First-principles data

Ag2InS2I (I-4m2) by r²SCAN+rVV10 => magnetic moment 0.00 μB per formula unit
HfNbTi2O8 (Cmm2) by PBE (remark: another spin order may be lower) => magnetic moment 0.94 μB per formula unit
MnCoFe6 (R-3m) by PBE => magnetic moment 16.49 μB per formula unit
NaPd2P (R-3m) by r²SCAN => magnetic moment 0.00 μB per formula unit
CdPb (I41md) by r²SCAN => magnetic moment 0.00 μB per formula unit
Fe2Co (P-3m1) by r²SCAN => magnetic moment 7.22 μB per formula unit
Fe2Pd (Cmmm) by HISS (remark: another spin order may be lower) => magnetic moment 6.85 μB per formula unit
L21 MnCo2Ge by WC => magnetic moment 5.00 μB per formula unit
La2CoTiO6 (Fm-3m) by PBEsol (remark: not the ground state) => magnetic moment 2.89 μB per formula unit
V2CuSn (P-1) by r²SCAN => magnetic moment 0.00 μB per formula unit
Zr3Si2As4 (Pmmn) by r²SCAN => magnetic moment 0.00 μB per formula unit
EuMgF4 (Cmcm) by PBE+U => magnetic moment 7.00 μB per formula unit
Ti6SiC4 (P63/mmc) by r²SCAN => magnetic moment 0.00 μB per formula unit
CdMnSn (P4/nmm) by HSE06 (remark: not the ground state) => magnetic moment 0.00 μB per formula unit
CeNiBi (F-43m) by HSE06 => magnetic moment 1.00 μB per formula unit
Ag3TiF8 (C222) by r²SCAN => magnetic moment 1.00 μB per formula unit
Pt3PdNi4 (Pmm2) by r²SCAN (remark: another spin order may be lower) => magnetic moment 4.87 μB per formula unit
Zr3CdC2Te (P3m1) by r²SCAN => magnetic moment 0.00 μB per formula unit
Y3AlBr3 (Pm-3m) by r²SCAN+rVV10 => magnetic moment 0.00 μB per formula unit
FeIrO4 (P2/c) by r²SCAN => magnetic moment 3.14 μB per formula unit
BaGaAlS4 (P4/nbm) by r²SCAN => magnetic moment 0.00 μB per formula unit
Fe3V5O12 (P1) by r²SCAN+U => magnetic moment 0.00 μB per formula unit
YCo4Ga (F-43m) by AM05 => magnetic moment 4.50 μB per formula unit
Ta(TeO3)2Cl (R-3m) by r²SCAN+rVV10 => magnetic moment 0.00 μB per formula unit